{"formula": "AlAuCaSr", "sg": "Amm2", "xc": "r2SCAN meta-GGA", "44 component of the elastic stiffness tensor in Voigt notation [GPa]": 19.1, "55 component of the elastic stiffness tensor in Voigt notation [GPa]": 17.2, "66 component of the elastic stiffness tensor in Voigt notation [GPa]": 20.0}
{"formula": "As2Te2S", "sg": "R-3m", "xc": "r2SCAN+rVV10", "11 component of the elastic stiffness tensor in Voigt notation [GPa]": 112, "12 component of the elastic stiffness tensor in Voigt notation [GPa]": 23.2, "13 component of the elastic stiffness tensor in Voigt notation [GPa]": 17.4, "33 component of the elastic stiffness tensor in Voigt notation [GPa]": 39.0, "44 component of the elastic stiffness tensor in Voigt notation [GPa]": 13.5, "14 component of the elastic stiffness tensor in Voigt notation [GPa]": -6.9}
{"formula": "FeB-type zirconium monogermanide", "xc": "r2SCAN meta-GGA", "11 component of the elastic stiffness tensor in Voigt notation [GPa]": 214, "12 component of the elastic stiffness tensor in Voigt notation [GPa]": 104, "13 component of the elastic stiffness tensor in Voigt notation [GPa]": 71.9, "22 component of the elastic stiffness tensor in Voigt notation [GPa]": 210, "23 component of the elastic stiffness tensor in Voigt notation [GPa]": 72.8, "33 component of the elastic stiffness tensor in Voigt notation [GPa]": 269}
{"formula": "LiO6ScSi2 clinopyroxene", "sg": "C2/c", "xc": "r2SCAN meta-GGA", "11 component of the elastic stiffness tensor in Voigt notation [GPa]": 149, "12 component of the elastic stiffness tensor in Voigt notation [GPa]": 86.7, "13 component of the elastic stiffness tensor in Voigt notation [GPa]": 55.2, "22 component of the elastic stiffness tensor in Voigt notation [GPa]": 169, "23 component of the elastic stiffness tensor in Voigt notation [GPa]": 77.0, "33 component of the elastic stiffness tensor in Voigt notation [GPa]": 288}